Calculated properties

| crystal | space group | method | remark | magnetic moment [μB/formula unit] |
|---|---|---|---|---|
| Mn3Al2Si | Cmmm, No. 65 | HSEsol | another spin order may be lower | 10.42 |
| NiPt5P | P4/mmm, No. 123 | r²SCAN | - | 0.00 |